DFT results

V₃O₅F [Pmn2₁, #31] was studied in r²SCAN+U, where its energy above the hull (EAH) equals 0.0 meV atom⁻¹ and its crystal density equals 4.53 g/cm³.
Within r²SCAN, KCO₂N₆ [P1̄, #2] is found to have an energy above the hull (EAH) of 694 meV atom⁻¹, an E_coh of 4.29 eV/atom and a crystal density of 2.13 g/cm³.
Within r²SCAN+U, Sr₃CrSbO₇ [I4mm, #107] is found to have an energy above the hull (EAH) of 22 meV atom⁻¹, a crystal density of 5.65 g/cm³ and an E_form (SOC) of -2.665 eV/atom.
Within r²SCAN+rVV10, Sb₂Se₃ [C2/m, #12] is found to have an energy above the hull (EAH) of 16 meV atom⁻¹, an E_coh of 3.01 eV/atom, a crystal density of 5.75 g/cm³ and an E_form (SOC) of -0.264 eV/atom. In experiments on Sb2Se3 (Pnma), the cohesive energy is 2.82 eV per atom (heats of formation). In experiments on Sb2Se3 (orthorhombic, Pnma), the density is 5.81 g/cm³ (298 K) and the formation enthalpy is -127.6 kJ/mol (298 K).